DFT results

* ordered ZnS₀.₆Se₀.₄ (R3m, no. 160): PET-MAD-S 1.6 (machine-learned potential) conventional cell volume (hexagonal axes) 624.9 Å³, number of atoms in the cell 30
* Mn4CdZn2Al (I4/mmm): r2SCAN cell volume V 244.6 Å³, number of atoms in the cell 16
* O₇TaY₃ (Cmcm, no. 63): MACE-MPA-0 (machine-learned potential) unit cell volume 596.4 Å³, number of atoms in the cell 44
* Sc₅TiW₂Zn₄ (I4mm, no. 107): PET-OMat-S (machine-learned potential) unit cell volume (Z = 2) 441.5 Å³, volume per atom 18.39 Å³
* GePt₃S₄ (Pmm2, no. 25): r2SCAN conventional cell volume 153.1 Å³, number of atoms in the cell 8
* IrPtRh₂ (P2/m, no. 10): r2SCAN conventional cell volume 56.89 Å³, number of atoms in the cell 4, volume per atom 14.22 Å³
* SeSnTeZn (P3m1, no. 156): PBE unit-cell volume (Z = 1) 130.7 Å³
* Re2Pb (I4/mmm): PBEsol unit cell volume 108.9 Å³, number of atoms in the cell 6
* NaZnAsO4 (I-4): r2SCAN+D4 conventional cell volume (Z = 2) 193.6 Å³, volume per atom 13.83 Å³
* S₃Tl₂Zr (P2₁/m, no. 11): r2SCAN unit-cell volume 313.3 Å³, number of formula units Z 2
* TiSnCl6 (R-3): r2SCAN+rVV10 cell volume V (hexagonal axes, Z = 3) 598.3 Å³, volume per atom 24.93 Å³
* Br₂SeTh (C2/m, no. 12): rev-vdW-DF2 cell volume V 469.8 Å³, number of atoms in the cell 16
* Na₂Se₆Sr₂U (C2/m, no. 12): r2SCAN+rVV10 volume of the conventional unit cell (Z = 2) 640.0 Å³, volume per atom 29.09 Å³
* Mo7WN8 (C2/m): PBEsol cell volume V 314.6 Å³, number of formula units Z 2, volume per atom 9.830 Å³
* Ge₂MoSi₂W (C2/m, no. 12): HSE06 volume of the conventional unit cell 169.0 Å³, number of formula units Z 2
* BCAO (R3̄, no. 148): r2SCAN+U unit-cell volume (hexagonal axes) 512.1 Å³, number of atoms in the cell 39
* Heusler LiNi₂Sn: PET-OMAD-S (machine-learned potential) conventional cell volume (Z = 4) 207.1 Å³, volume per atom 12.94 Å³
* GeNb (P2₁3, no. 198): PET-OMat-S (machine-learned potential) unit cell volume 138.1 Å³, number of atoms in the cell 8, volume per atom 17.26 Å³
* Pb₃Se₄Sn (C2/m, no. 12): MACE-MPA-0 (machine-learned potential) unit cell volume 473.3 Å³, number of atoms in the cell 16, volume per atom 29.58 Å³
* CoCuTiZn (F4̄3m, no. 216): LDA cell volume 190.6 Å³, number of atoms in the cell 16
* LaNi2As2 (P4/nmm): r2SCAN volume of the unit cell 170.3 Å³, number of formula units Z 2, volume per atom 17.03 Å³
* CdF₈Pb₃ (Pm3̄m, no. 221): r2SCAN conventional cell volume 193.2 Å³, number of formula units Z 1
* Al₂GeNi₂Si (Pnma, no. 62): r2SCAN unit cell volume 339.1 Å³, number of formula units Z 4
* LaY2O4 (Cmcm): MACE-MPA-0 (machine-learned potential) unit-cell volume 424.0 Å³, number of formula units Z 4, volume per atom 15.14 Å³
* InNa₃S₃ (C2/c, no. 15): r2SCAN unit cell volume 1404 Å³, number of atoms in the cell 56
* Cu₂LiS₃SeTa (Cm, no. 8): WC unit cell volume 371.7 Å³, number of formula units Z 2, volume per atom 23.23 Å³
* HfS₂Se₂Zr (P2₁/m, no. 11): r2SCAN+D3(BJ)-ATM conventional cell volume 292.4 Å³, number of atoms in the cell 12, volume per atom 24.36 Å³
* CrOCl (Pmmn): PBE+D3 unit-cell volume 95.16 Å³, number of formula units Z 2, volume per atom 15.86 Å³
* B2CSe (I-42d): PET-OMAD-S (machine-learned potential) volume of the unit cell 155.4 Å³, number of atoms in the cell 16
* CsSe₂Tl (I4/mcm, no. 140): WC unit-cell volume (Z = 4) 527.8 Å³, volume per atom 32.99 Å³
* GeTe₄Zr (Cmc2₁, no. 36): PBEsol conventional cell volume 682.9 Å³, number of atoms in the cell 24, volume per atom 28.46 Å³
* MoS₄Sn (R3m, no. 160): optB88-vdW conventional cell volume (hexagonal axes) 374.2 Å³, number of formula units Z 3